La$_{11}$Rh$_{4}$In$_{9}$ (Cmmm) by r²SCAN -> N_5d(E$_{F}$) of La in states/(eV·La atom) 0.72, N_4f(E$_{F}$) of La in states/(eV·La atom) 0.094, N_4d(E$_{F}$) of Rh in states/(eV·Rh atom) 0.33, N_5s(E$_{F}$) of In in states/(eV·In atom) 0.024, N_5p(E$_{F}$) of In in states/(eV·In atom) 0.58
ordered Rb$_{0.25}$Na$_{0.75}$CaCl$_{3}$ (Im-3) by r2SCAN+rVV10 -> density-of-states mass of conduction electrons 0.43 m_e, conduction-band effective DOS at 300 K 7.1e+18 per cm³, E$_{CB2}$ − E$_{CB1}$ 0.57 eV, m$_{h}$* 5.7 m_e, hole density-of-states effective mass 11 m_e, effective density of states for holes at T = 300 K 9e+20 per cm³
film of Cu$_{3}$Ge(001) [Pmmn] on ThOS(001) [P4/nmm] by r2SCAN+rVV10 with HSE06 band edges (remark: this method failed a lab check: a barrier's change between two metals on one substrate) -> Schottky barrier height for electrons -0.22 eV, Schottky barrier height for holes 2.07 eV
LaYPd4Sn2 (R-3m) by r²SCAN -> DOS(E$_{F}$) 0.55 per eV per atom
Na$_{3}$Ta$_{8}$N$_{12}$ (P-31m) by r²SCAN -> bulk modulus 195 GPa
LaPtPdIn (P6$_{3}$mc) by MS-PBEl -> calculated bandgap 0.00 eV
RhCo$_{3}$Ni$_{2}$Ga$_{6}$ (I4/mmm), (110) in-plane biaxial strain of -3% by PBEsol -> largest on-site spin moment 0.000 Bohr magnetons, strain energy E$_{s}$ 1.864 meV/atom, mean in-plane stress σ$_{∥}$ (positive = tensile) -0.052 GPa
MgCd$_{2}$O$_{3}$ (Cc), T = 300 K by r²SCAN -> percentage ratio of third-order to harmonic forces under classical thermal sampling 22, four-phonon scattering as a percentage of all scattering of heat-carrying phonons 11, percentage contribution of tunneling to thermal conductivity 2
Mo$_{2}$Rh$_{3}$Pt$_{3}$ (P-6m2) by r²SCAN -> electron occupation of the 4d subshell per molybdenum atom 5.1, molybdenum 4d band centre (filled states only, Fermi level at zero) -3.45 eV, electron occupation of the 4d subshell per rhodium atom 8.2, rhodium 4d band centre (filled states only, Fermi level at zero) -3.13 eV, electron occupation of the 5d subshell per platinum atom 8.8, platinum 5d band centre (filled states only, Fermi level at zero) -4.38 eV
VMo3Ga2C2 (P3m1) by r²SCAN -> N_3d(E$_{F}$) of V in states/(eV·V atom) 1.07, N_4d(E$_{F}$) of Mo in states/(eV·Mo atom) 0.79, N_4s(E$_{F}$) of Ga in states/(eV·Ga atom) 0.083, N_4p(E$_{F}$) of Ga in states/(eV·Ga atom) 0.16, N_2p(E$_{F}$) of C in states/(eV·C atom) 0.10
GaP0.75Sb0.25/GaAs on GaAs(001) by HSE06 with spin–orbit coupling -> valence band offset ΔE$_{v}$ (positive if lower in the second layer) 0.077 eV, calculated band gap of the first layer 1.469 eV, calculated band gap of the second layer 1.304 eV
C4H12N2O8SeU (C2/m, #12) by r2SCAN+rVV10 -> splitting of the top two valence bands 0.13 eV
ordered HfS$_{0.5}$Te$_{1.5}$ (C2/m), freestanding sheet, 1-layer slab by r2SCAN+D3(BJ) -> cleavage energy E$_{cl}$ 0.27 J/m^2
RbPtO$_{2}$ (Cmcm) by HSE06 -> calculated E$_{g}$^dir 1.67 eV
monoclinic HfO2 (P21/c), Sc on Hf's site next to Sn on Hf's site by HSE06 -> transition level ε(2+/0) measured from the VBM 0.19 eV, transition level ε(2+/0) measured down from the CBM 5.50 eV, transition level ε(0/−) measured from the VBM 0.55 eV, transition level ε(0/−) measured down from the CBM 5.14 eV, transition level ε(−/3−) measured from the VBM 4.68 eV, transition level ε(−/3−) measured down from the CBM 1.00 eV
LaRhSb (I4$_{1}$md) by r2SCAN+rVV10 -> perceptual lightness L* 74, redness (a*) 5, color parameter b* 8, metric chroma C*$_{ab}$ 10